Simulation summary

tetragonal SrZn3In [I4mm, No. 107] | r2SCAN | Sr 4d projected DOS at the Fermi level (states/eV per Sr atom) 0.69 | Zn 3d projected DOS at the Fermi level (states/eV per Zn atom) 0.009 | In 5s projected DOS at the Fermi level (states/eV per In atom) 0.042 | In 5p projected DOS at the Fermi level (states/eV per In atom) 0.66
orthorhombic ordered Sn0.5Ge0.5P [Ima2, No. 46] | r2SCAN | Sn 5s projected DOS at the Fermi level (states/eV per Sn atom) 0.10 | Sn 5p projected DOS at the Fermi level (states/eV per Sn atom) 0.16 | Ge 4s projected DOS at the Fermi level (states/eV per Ge atom) 0.11 | Ge 4p projected DOS at the Fermi level (states/eV per Ge atom) 0.16 | P 3p projected DOS at the Fermi level (states/eV per P atom) 0.16
monoclinic FeNi2Ir3 [C2/m, No. 12] | r2SCAN | Fe 3d projected DOS at the Fermi level (states/eV per Fe atom) 0.59 | Ni 3d projected DOS at the Fermi level (states/eV per Ni atom) 0.98 | Ir 5d projected DOS at the Fermi level (states/eV per Ir atom) 0.85
monoclinic V3Sb4 [C2/m, No. 12] | r2SCAN | V 3d projected DOS at the Fermi level (states/eV per V atom) 0.28 | Sb 5s projected DOS at the Fermi level (states/eV per Sb atom) 0.019 | Sb 5p projected DOS at the Fermi level (states/eV per Sb atom) 0.10
orthorhombic Zr2RuPt5 [Pbam, No. 55] | r2SCAN | Zr 4d projected DOS at the Fermi level (states/eV per Zr atom) 0.18 | Ru 4d projected DOS at the Fermi level (states/eV per Ru atom) 1.29 | Pt 5d projected DOS at the Fermi level (states/eV per Pt atom) 0.52
tetragonal BaCu9Ge4 [I4/mcm, No. 140] | r2SCAN | Ba 5d projected DOS at the Fermi level (states/eV per Ba atom) 0.32 | Cu 3d projected DOS at the Fermi level (states/eV per Cu atom) 0.062 | Ge 4s projected DOS at the Fermi level (states/eV per Ge atom) 0.031 | Ge 4p projected DOS at the Fermi level (states/eV per Ge atom) 0.23
orthorhombic Er2Ru3Ge5 [Ibam, No. 72] | r2SCAN | Er 5d projected DOS at the Fermi level (states/eV per Er atom) 0.12 | Ru 4d projected DOS at the Fermi level (states/eV per Ru atom) 0.21 | Ge 4s projected DOS at the Fermi level (states/eV per Ge atom) 0.010 | Ge 4p projected DOS at the Fermi level (states/eV per Ge atom) 0.087
orthorhombic Pd3Cu2Au7 [Fmmm, No. 69] | r2SCAN | Pd 4d projected DOS at the Fermi level (states/eV per Pd atom) 0.28 | Cu 3d projected DOS at the Fermi level (states/eV per Cu atom) 0.089 | Au 5d projected DOS at the Fermi level (states/eV per Au atom) 0.10
anti-CdI2-type Ti2O [P-3m1, No. 164] | r2SCAN | Ti 3d projected DOS at the Fermi level (states/eV per Ti atom) 0.44 | O 2p projected DOS at the Fermi level (states/eV per O atom) 0.032
orthorhombic YIrAl [Pbcm, No. 57] | r2SCAN | Y 4d projected DOS at the Fermi level (states/eV per Y atom) 0.67 | Ir 5d projected DOS at the Fermi level (states/eV per Ir atom) 0.30 | Al 3p projected DOS at the Fermi level (states/eV per Al atom) 0.44
rhombohedral ordered BaPd3As0.5P0.5 [R-3m, No. 166] | r2SCAN | Ba 5d projected DOS at the Fermi level (states/eV per Ba atom) 0.31 | Pd 4d projected DOS at the Fermi level (states/eV per Pd atom) 0.39 | As 4s projected DOS at the Fermi level (states/eV per As atom) 0.028 | As 4p projected DOS at the Fermi level (states/eV per As atom) 0.91 | P 3p projected DOS at the Fermi level (states/eV per P atom) 0.39
Y4Mg2C [Cmmm] | r2SCAN | Y 4d projected DOS at the Fermi level (states/eV per Y atom) 0.68 | C 2p projected DOS at the Fermi level (states/eV per C atom) 0.059
orthorhombic Zr3CoSi2 [Pnma, No. 62] | r2SCAN | Zr 4d projected DOS at the Fermi level (states/eV per Zr atom) 0.67 | Co 3d projected DOS at the Fermi level (states/eV per Co atom) 0.71 | Si 3p projected DOS at the Fermi level (states/eV per Si atom) 0.15
hexagonal Pd2SnSb [P-6m2, No. 187] | r2SCAN | Pd 4d projected DOS at the Fermi level (states/eV per Pd atom) 0.20 | Sn 5s projected DOS at the Fermi level (states/eV per Sn atom) 0.077 | Sn 5p projected DOS at the Fermi level (states/eV per Sn atom) 0.31 | Sb 5s projected DOS at the Fermi level (states/eV per Sb atom) 0.051 | Sb 5p projected DOS at the Fermi level (states/eV per Sb atom) 0.49
CePt3Al5 [Pnma] | r2SCAN | Ce 5d projected DOS at the Fermi level (states/eV per Ce atom) 0.57 | Ce 4f projected DOS at the Fermi level (states/eV per Ce atom) 1.10 | Pt 5d projected DOS at the Fermi level (states/eV per Pt atom) 0.16 | Al 3p projected DOS at the Fermi level (states/eV per Al atom) 0.28
Tl4TeSe5 [I4/m] | r2SCAN+rVV10 | Tl 6s projected DOS at the Fermi level (states/eV per Tl atom) 0.34 | Tl 6p projected DOS at the Fermi level (states/eV per Tl atom) 0.12 | Te 5s projected DOS at the Fermi level (states/eV per Te atom) 0.021 | Te 5p projected DOS at the Fermi level (states/eV per Te atom) 0.35 | Se 4p projected DOS at the Fermi level (states/eV per Se atom) 0.56
ZnGa8Al2 [C2/m] | r2SCAN | Zn 3d projected DOS at the Fermi level (states/eV per Zn atom) 0.017 | Ga 4s projected DOS at the Fermi level (states/eV per Ga atom) 0.099 | Ga 4p projected DOS at the Fermi level (states/eV per Ga atom) 0.26 | Al 3p projected DOS at the Fermi level (states/eV per Al atom) 0.19
rhombohedral Nb2CS2 [R-3m, No. 166] | r2SCAN+rVV10 | Nb 4d projected DOS at the Fermi level (states/eV per Nb atom) 0.41 | C 2p projected DOS at the Fermi level (states/eV per C atom) 0.14 | S 3p projected DOS at the Fermi level (states/eV per S atom) 0.27
tetragonal CaEu2AsCl3 [P4/mmm, No. 123] | r2SCAN+rVV10 | Ca 3d projected DOS at the Fermi level (states/eV per Ca atom) 0.020 | Eu 5d projected DOS at the Fermi level (states/eV per Eu atom) 0.023 | Eu 4f projected DOS at the Fermi level (states/eV per Eu atom) 0.16 | As 4s projected DOS at the Fermi level (states/eV per As atom) 0.00 | As 4p projected DOS at the Fermi level (states/eV per As atom) 0.025 | Cl 3p projected DOS at the Fermi level (states/eV per Cl atom) 0.002
tetragonal Pd5ZnIn4 [P4/mmm, No. 123] | r2SCAN | Pd 4d projected DOS at the Fermi level (states/eV per Pd atom) 0.22 | Zn 3d projected DOS at the Fermi level (states/eV per Zn atom) 0.009 | In 5s projected DOS at the Fermi level (states/eV per In atom) 0.082 | In 5p projected DOS at the Fermi level (states/eV per In atom) 0.32
tetragonal Pd5TlSb [P4/mmm, No. 123] | r2SCAN | Pd 4d projected DOS at the Fermi level (states/eV per Pd atom) 0.11 | Tl 6s projected DOS at the Fermi level (states/eV per Tl atom) 0.040 | Tl 6p projected DOS at the Fermi level (states/eV per Tl atom) 0.16 | Sb 5s projected DOS at the Fermi level (states/eV per Sb atom) 0.022 | Sb 5p projected DOS at the Fermi level (states/eV per Sb atom) 0.31
tetragonal MgZr5 [P4/mmm, No. 123] | r2SCAN | Zr 4d projected DOS at the Fermi level (states/eV per Zr atom) 1.15
orthorhombic Y6Co2Pd [Immm, No. 71] | r2SCAN | Y 4d projected DOS at the Fermi level (states/eV per Y atom) 0.91 | Co 3d projected DOS at the Fermi level (states/eV per Co atom) 0.59 | Pd 4d projected DOS at the Fermi level (states/eV per Pd atom) 0.13
HfZr2NbN [P4/mmm] | r2SCAN | Hf 5d projected DOS at the Fermi level (states/eV per Hf atom) 0.44 | Zr 4d projected DOS at the Fermi level (states/eV per Zr atom) 0.48 | Nb 4d projected DOS at the Fermi level (states/eV per Nb atom) 0.91 | N 2p projected DOS at the Fermi level (states/eV per N atom) 0.029
triclinic TlAg2TcBr8 [P-1, No. 2] | r2SCAN+rVV10 | Tl 6s projected DOS at the Fermi level (states/eV per Tl atom) 0.36 | Tl 6p projected DOS at the Fermi level (states/eV per Tl atom) 0.003 | Ag 4d projected DOS at the Fermi level (states/eV per Ag atom) 0.028 | Tc 4d projected DOS at the Fermi level (states/eV per Tc atom) 0.076 | Br 4p projected DOS at the Fermi level (states/eV per Br atom) 0.089
tetragonal Mg4IrPt3 [P4/mmm, No. 123] | r2SCAN | Ir 5d projected DOS at the Fermi level (states/eV per Ir atom) 0.34 | Pt 5d projected DOS at the Fermi level (states/eV per Pt atom) 0.26
tetragonal YSc4Pt5 [P4/mmm, No. 123] | r2SCAN | Y 4d projected DOS at the Fermi level (states/eV per Y atom) 0.45 | Sc 3d projected DOS at the Fermi level (states/eV per Sc atom) 0.44 | Pt 5d projected DOS at the Fermi level (states/eV per Pt atom) 0.18
hexagonal ScSe [P63/mmc, No. 194] | r2SCAN | Sc 3d projected DOS at the Fermi level (states/eV per Sc atom) 1.02 | Se 4p projected DOS at the Fermi level (states/eV per Se atom) 0.036
hexagonal LaRh4Cu [P-6m2, No. 187] | r2SCAN | La 5d projected DOS at the Fermi level (states/eV per La atom) 0.24 | La 4f projected DOS at the Fermi level (states/eV per La atom) 0.057 | Rh 4d projected DOS at the Fermi level (states/eV per Rh atom) 1.04 | Cu 3d projected DOS at the Fermi level (states/eV per Cu atom) 0.17
monoclinic La2Ru2CP2 [C2/m, No. 12] | r2SCAN | La 5d projected DOS at the Fermi level (states/eV per La atom) 0.57 | La 4f projected DOS at the Fermi level (states/eV per La atom) 0.14 | Ru 4d projected DOS at the Fermi level (states/eV per Ru atom) 0.66 | C 2p projected DOS at the Fermi level (states/eV per C atom) 0.23 | P 3p projected DOS at the Fermi level (states/eV per P atom) 0.23
Y4SnPSe2 [P2/m] | r2SCAN+rVV10 | Y 4d projected DOS at the Fermi level (states/eV per Y atom) 0.39 | Sn 5s projected DOS at the Fermi level (states/eV per Sn atom) 0.002 | Sn 5p projected DOS at the Fermi level (states/eV per Sn atom) 0.18 | P 3p projected DOS at the Fermi level (states/eV per P atom) 0.054 | Se 4p projected DOS at the Fermi level (states/eV per Se atom) 0.058
orthorhombic Ca2AgAu2 [Immm, No. 71] | r2SCAN | Ca 3d projected DOS at the Fermi level (states/eV per Ca atom) 0.43 | Ag 4d projected DOS at the Fermi level (states/eV per Ag atom) 0.034 | Au 5d projected DOS at the Fermi level (states/eV per Au atom) 0.046